First-principles data

- Tl2BeSiS4 (C2): r²SCAN unit cell volume (Z = 2) 389.0 Å³, volume per atom 24.31 Å³
- PbBi (Pm-3m): SevenNet-0 (machine-learned potential) unit cell volume (Z = 1) 64.10 Å³
- Sc2ZnO4 (R3m): GGA-PBEsol unit cell volume (hexagonal axes) 253.9 Å³, number of atoms in the cell 21, volume per atom 12.09 Å³
- CaAg3Ga2 (Cmmm, orthorhombic): r²SCAN unit cell volume 233.5 Å³, number of formula units Z 2